K4Ba4AsP3 (P-43m) was studied in PBEsol, where its highest phonon frequency at q = 0 for the cell used in the calculation equals 199.0 cm⁻¹ and its mixing enthalpy with respect to F-43m KBaP and F-43m KBaAs equals 1.141 meV atom⁻¹.
Within r²SCAN+D3(BJ), HfZrSSe2Te (#1) is found to have a highest phonon frequency at q = 0 for the cell used in the calculation of 295.0 cm⁻¹ and a mixing enthalpy with respect to Pm Zr2SSe2Te and Pm Hf2SSe2Te of 0.245 meV atom⁻¹.